Calculated properties

- monoclinic Mo₂WSSe₅ (Cm, no. 8): rVV10 formation energy -0.62 eV/atom
- (120)-oriented hexagonal FeNbGe surface (P6̄2m, no. 189): DFT (r2SCAN) surface energy 2.14 J/m2
- hexagonal K₃Rb₃Se₄S₂ (P6̄2m, no. 189): r2SCAN+rVV10 formation energy -1.10 eV/atom
- tetragonal CrOF₂ (P4/mmm, no. 123): DFT (PBEsol) (remark: not the ground state) calculated band gap 0.00 eV
- Rb3NaCo2Cl8 (P-3m1): r2SCAN+U+rVV10 electrons per atom (filled shells, Rb 4p) 6.0, band centre from the valence band top (filled shells, Rb 4p) -9.09 eV, electrons per atom (filled shells, Co 3d) 7.2, band centre from the valence band top (filled shells, Co 3d) -2.68 eV, electrons per atom (filled shells, Cl 3p) 5.7, band centre from the valence band top (filled shells, Cl 3p) -1.65 eV
- orthorhombic CoFeB (Pnma, no. 62): DFT (r2SCAN) formation energy -0.20 eV/atom
- (010)-oriented orthorhombic Sn₂MgBa surface (Pnma, no. 62): DFT (r2SCAN) (remark: perhaps lowered by a distortion) surface energy 0.49 J/m2
- 1T-titanium disulfide: DFT (LDA) density of states within about 0.2 eV of the Fermi level 0.232 states/eV per atom, mean Fermi velocity 3.829 10⁵ m/s
- tetragonal ordered Mg₀.₂Cd₀.₈O (I4/m, no. 87), electrons: r2SCAN + SOC (remark: The undoped crystal's own electrons and holes change the coefficient by 10 μV/K or more up to 10¹⁸ per cm³ at 600 K and up to 10¹⁹ at 900 K, and the second set's often at heavier doping and lower temperature too. Those values hang on the gap, and on giving electrons and holes the same relaxation time. r2SCAN usually makes a gap too narrow. HSE06 gives these bands a gap of 1.33 eV) Seebeck coefficient at 600 K (doping 1e+18 per cm³) -327 μV/K, Seebeck coefficient at 600 K (doping 1e+19 per cm³) -182 μV/K, Seebeck coefficient at 600 K (doping 1e+20 per cm³) -57 μV/K
- rutile germanium dioxide (P4₂/mnm, no. 136), defect pair of a Si-for-Ge substitution and a H interstitial defect: DFT (r2SCAN) binding energy (positive if they attract) (Si_Ge(0) + H_i(+1) → Si_Ge–H_i(+1)) 0.13 eV
- triclinic Sn₂PuTlCl₈ (P1̄, no. 2): hybrid DFT (HSE06) calculated least direct gap 3.31 eV
- CsLiTlSb (R3m): r2SCAN+rVV10 electron mass (in the ab plane) 0.30 m_e, electron mass (along c) 0.46 m_e
- TmIn₃(111)/BaMg₂As₂(0001) interface: r2SCAN+rVV10 (remark: this method failed a lab check: work of separation) work of separation 0.895 J/m²
- tetragonal Au₂PdCr (P4/mmm, no. 123), neutral missing Pd atom, pure-element reservoirs, 32-atom supercell: MS-PBEl (remark: doubtful: it includes the strain energy of another functional's geometry) formation energy 1.36 eV
- cubic GaFe₂Ti (Fm3̄m, no. 225): PBEsol+DMFT largest lasting moment of a d shell in the paramagnet 0.611 μB, largest instantaneous moment of a d shell 1.856 μB, mass enhancement of the quasiparticles 1.731
- rhombohedral Ga₂NiFe₄ (R3̄m, no. 166), under biaxial strain of -1.5% in the (0001) plane: DFT (r2SCAN) volume 11.7 Å³/atom
- hexagonal InPdMg₂ (P6₃/mmc, no. 194): DFT (r2SCAN) states at the Fermi level 0.34 per eV per atom
- orthorhombic GaCaCsS₃ (Cmcm, no. 63): hybrid DFT (HSE06) calculated least direct gap 3.06 eV, calculated band gap with spin-orbit coupling 3.05 eV
- tetragonal Sn₂TiO₄ (P4₂/mbc, no. 135), vanadium-for-Ti substitution: r2SCAN with HSE06 band edges transition level above valence band (+1/0) 0.30 eV, transition level below conduction band (+1/0) 1.65 eV, transition level above valence band (0/-1) 0.89 eV, transition level below conduction band (0/-1) 1.06 eV
- monoclinic BaCo₂P₂O₈ (P2₁/c, no. 14): r2SCAN+U and HSE06 highest polar longitudinal frequency 1157 cm-1
- orthorhombic PtCo₅ (Cmmm, no. 65): hybrid DFT (HSE06) formation energy -0.30 eV/atom
- NaGe3AsP2 (Pmc21): DFT (r2SCAN) formation energy -0.22 eV/atom
- (111)-oriented cubic OsBa₂H₆ surface (Fm3̄m, no. 225), t_film = 4.6 Å: vdW-DF2 surface ionization energy 2.20 eV
- tetragonal Bi₂La₂Ba₂P (I4/mmm, no. 139): r2SCAN+rVV10 states at Fermi level with spin-orbit coupling 0.65 per eV per atom
- monoclinic GaPtBa₂ (P2₁/m, no. 11): DFT (r2SCAN) resistivity times mean free path along worst axis 38.6 ×10⁻¹⁶ Ω m²
- orthorhombic Al₅Pd₃La₂ (Ibam, no. 72): DFT (r2SCAN) electrons per atom (filled shells, La 5d) 2.2, band centre from the Fermi level (filled shells, La 5d) -2.20 eV, electrons per atom (filled shells, La 4f) 0.1, band centre from the Fermi level (filled shells, La 4f) -1.75 eV, electrons per atom (filled shells, Pd 4d) 9.3, band centre from the Fermi level (filled shells, Pd 4d) -3.64 eV
- monoclinic PdNiV₄ (P2/m, no. 10): DFT (r2SCAN) volume 12.9 Å³/atom
- tetragonal CrCu₂Se₄ (P4̄2m, no. 111): r2SCAN+rVV10 bulk over shear modulus 1.87, longitudinal sound speed 3.10 km/s, transverse sound speed 1.73 km/s, mean sound speed 1.93 km/s, Debye temperature 204 K, minimum lattice thermal conductivity 0.46 W/(m K)
- NaP2 (C2/m), at 300 K: DFT (r2SCAN) median free path (heat carriers) 7.5 nm, median speed (heat carriers) 2.6 km/s, median lifetime (heat carriers) 2.6 ps
- rhombohedral ordered Ga₀.₅Al₀.₅P₀.₇₅Sb₀.₂₅ (R3m, no. 160), [0001]–[11̄00] shear strain: +6.75%: DFT (LDA) energy relative to the unstrained cell 12.43 meV/atom, shear stress 2.772 GPa
- cubic cadmium sulfide (F4̄3m, no. 216): HSE06 with spin-orbit coupling where it matters, at 300 K density-of-states mass of the holes in HSE06 1.62 mₑ
- orthorhombic ordered Sr₂.₅Ca₀.₅AlO₄F (Fmm2, no. 42), Mg-for-Al substitution: r2SCAN with HSE06 band edges (remark: further charges may be stable) unpaired electrons (charge 0) 1, unpaired electrons (charge -1) 0.00